NaLi2TaSSe3 (space group Cm, monoclinic); SG4 (remark: doubtful: it includes the strain energy of another functional's geometry); energy of mixing ΔE_mix (reference states: Li3TaSSe3 and Na3TaSSe3, both in space group R3m) -4.236 meV/atom